First-principles data

orthorhombic aluminum oxychloride (space group Pmmn, No. 59); PBE0; volume of the conventional unit cell (Z = 2) 100.3 Å³
orthorhombic bismuth oxybromide (space group Pnma, No. 62); DFT-PBEsol; conventional cell volume 257.4 Å³; number of formula units Z 4
tetragonal Ti$_8$Cr (space group I4/mmm, No. 139); PET-OMat-S (machine-learned potential); unit cell volume (Z = 2) 299.0 Å³
monoclinic SrVO$_2$(PO$_4$) (space group P2$_1$/c, No. 14); DFT (r2SCAN); unit-cell volume (Z = 4) 456.8 Å³
orthorhombic Mo$_3$Pt$_5$ (space group Cmmm, No. 65); SevenNet-0 (machine-learned potential); unit-cell volume 248.2 Å³; number of formula units Z 2
monoclinic C$_6$H$_4$BClF$_3$NO$_2$ (space group C2/c, No. 15); HSE06+D3; volume of the conventional unit cell 1741 Å³; number of formula units Z 8; volume per atom 12.09 Å³
W2Nb (space group Cmmm); MACE-MPA-0 (machine-learned potential); cell volume V 200.1 Å³; number of formula units Z 4
triclinic ordered NbI$_{3.25}$Br$_{0.75}$ (space group P1, No. 1); r2SCAN+rVV10; volume of the conventional unit cell (20 atoms) 702.6 Å³
cubic iron (space group Fm$\bar{3}$m, No. 225); DFT-PBEsol (remark: doubtful); cell volume V (4 atoms) 39.42 Å³
monoclinic Ga$_3$BAsBi$_3$ (space group Cm, No. 8); PET-OMAD-S (machine-learned potential); cell volume V 417.9 Å³; number of atoms in the cell 16
tetragonal CaLaIr$_2$Sn$_2$ (space group P4mm, No. 99); r2SCAN+rVV10+SOC; cell volume V 142.3 Å³; number of formula units Z 1; volume per atom 23.71 Å³
trigonal ZrTiVN$_3$ (space group P3m1, No. 156); MACE-MPA-0 (machine-learned potential); unit cell volume (6 atoms) 60.74 Å³